Al3PAs2 (space group P63mc)
functional: DFT-PBEsol
cell volume (Z = 2): 265.4 Å³

La3CuCo2O9 (space group P-3c1)
functional: r²SCAN+U
cell volume (30 atoms): 346.5 Å³

Ru3GaGe2 (space group P-6m2)
functional: DFT-r2SCAN
cell volume (Z = 1): 99.79 Å³
volume per atom: 16.63 Å³

CaMgTl2BrCl5 (space group P1)
functional: MACE-MPA-0 (machine-learned potential)
remark: doubtful: the cells may differ in a second way, such as a distortion that only some of them made, so their differences needn't come from the stated change
cell volume (10 atoms): 284.7 Å³

MnTaTe4 (space group P2/m)
functional: r²SCAN+rVV10
cell volume: 167.6 Å³
number of atoms in the cell: 6

CaBaZr2O6 (space group P4mm)
functional: DFT-PBE
cell volume: 148.4 Å³
number of formula units Z: 1

Ruddlesden-Popper Sr2HfO4 (space group I4/mmm)
functional: DFT-PBE
cell volume (14 atoms): 217.2 Å³

Cd2Zn3Se5 (space group Imm2)
functional: DFT-r2SCAN
cell volume: 500.0 Å³
number of formula units Z: 2
volume per atom: 25.00 Å³